At the hybrid DFT (HSE06) level, Ti₂CoIr₂CuGa₂ (P4̄m2, No. 115) shows a unit cell volume of 110.7 Å³ and a number of formula units Z of 1.
According to RPBE, open-framework Si (Si24) has a unit cell volume of 539.2 Å³ and a number of atoms in the cell of 24.
According to DFT (r2SCAN), In₂GaAlP₄ (R3m, No. 160) has a unit cell volume (hexagonal axes) of 552.1 Å³ and a number of formula units Z of 3.
According to DFT (r2SCAN), chalcopyrite MgSiP₂ has a unit cell volume of 332.4 Å³ and a number of formula units Z of 4.
At the DFT (r2SCAN) level, Ba₅Hf₃Sb₂O₁₅ (R3m, No. 160) shows a unit cell volume (hexagonal axes, 75 atoms) of 1118 Å³.
At the PBE+D3(BJ) level, InS (R3m) shows a unit cell volume (hexagonal axes, Z = 6) of 314.2 Å³.
At the DFT (PBE) level, Al₄SbP₃ (P4̄3m, No. 215) shows a unit cell volume of 184.3 Å³ and a number of formula units Z of 1.
According to DFT (PBEsol), 2H-AlP has a unit cell volume of 81.72 Å³, a number of atoms in the cell of 4 and a volume per atom of 20.43 Å³.
At the DFT (PBE) level, AgInO₂ (R3m, No. 160) shows a unit cell volume (hexagonal axes, 12 atoms) of 176.3 Å³ and a volume per atom of 14.69 Å³.
At the DFT (PBEsol) level, BaNiGe₂ (Cmcm, No. 63) shows a unit cell volume of 335.8 Å³ and a number of formula units Z of 4.
According to r²SCAN+rVV10, Cs₂NbSeS₂ (C2/m, No. 12) has a unit cell volume of 866.4 Å³ and a number of atoms in the cell of 24.
According to DFT (PBE), La4Eu3Rh4Te5 (R-3m) has a unit cell volume (hexagonal axes) of 1435 Å³, a number of formula units Z of 3 and a volume per atom of 29.89 Å³.
At the revPBE level, ferroelectric orthorhombic HfO₂ shows a unit cell volume (12 atoms) of 137.4 Å³.
At the DFT (r2SCAN) level, LiCoNiGe (F4̄3m, No. 216) shows a unit cell volume of 173.0 Å³ and a number of formula units Z of 4.
At the DFT (r2SCAN) level, Hf₃Os₃Si₂As (P6̄, No. 174) shows a unit cell volume (Z = 1) of 142.1 Å³.
According to DFT (r2SCAN), PbO (Fm3̄m, No. 225) has a unit cell volume (8 atoms) of 141.5 Å³.
According to optB88-vdW, HfHgS2 (R-3m) has a unit cell volume (hexagonal axes) of 325.6 Å³, a number of atoms in the cell of 12 and a volume per atom of 27.13 Å³.
According to r²SCAN+SOC, ordered Al₀.₅In₀.₅P₀.₂₅As₀.₇₅ (C2/m, No. 12) has a unit cell volume (16 atoms) of 320.2 Å³.
According to r²SCAN+U, Lu₂CoTcO₆ (P2₁/m, No. 11) has a unit cell volume of 225.4 Å³ and a number of atoms in the cell of 20.
According to DFT (PBE), thiogallate-type CdAl₂S₄ has a unit cell volume of 325.8 Å³, a number of atoms in the cell of 14 and a volume per atom of 23.27 Å³.
According to rev-vdW-DF2, ordered Hf₀.₅Zr₀.₅Cl₄ (P2, No. 3) has a unit cell volume of 271.1 Å³ and a number of atoms in the cell of 10.
According to DFT (PBEsol), Sc₅Ni₄Si₆ (Immm, No. 71) has a unit cell volume (30 atoms) of 448.5 Å³.
According to r²SCAN+U, Rb2U3NbO12 (C2/m) has a unit cell volume of 663.8 Å³ and a number of atoms in the cell of 36.
According to PET-OMAD-S (machine-learned potential), LiAgAl2Sn2Se8 (Imm2) has a unit cell volume of 648.4 Å³ and a number of atoms in the cell of 28.
At the MACE-MPA-0 (machine-learned potential) level, ZrCrCN (P3m1, No. 156) shows a unit cell volume (Z = 1) of 42.29 Å³ and a volume per atom of 10.57 Å³.
At the r²SCAN+rVV10 level, LiAlPH (P3m1, No. 156) shows a unit cell volume of 62.92 Å³ and a number of atoms in the cell of 4.
According to DFT (r2SCAN), Rb₂FeBr₅ (I4mm, No. 107) (remark: not the ground state) has a unit cell volume of 585.6 Å³, a number of atoms in the cell of 16 and a volume per atom of 36.60 Å³.
According to DFT (r2SCAN), A15 Ti₃Au has a unit cell volume (Z = 2) of 131.5 Å³ and a volume per atom of 16.43 Å³.
According to DFT (r2SCAN), PrMgGe (P4/nmm) has a unit cell volume of 144.5 Å³ and a number of formula units Z of 2.
At the SevenNet-0 (machine-learned potential) level, Pb2HfTiS6 (Pmm2) (remark: doubtful: it relaxed to a cell whose proportions differ from the given one's by over 8%) shows a unit cell volume of 242.5 Å³ and a number of formula units Z of 1.
At the DFT (r2SCAN) level, Na₂AlH₅ (P4/mmm, No. 123) shows a unit cell volume (Z = 1) of 95.41 Å³.
According to DFT (r2SCAN), LiAlO₂ (Pna2₁, No. 33) has a unit cell volume (Z = 4) of 160.8 Å³.